First-principles data

Crystal	Symmetry	Functional	CBM effective mass [m₀]
monoclinic Zn2Si2AsP3	C2	DFT (r2SCAN)	0.39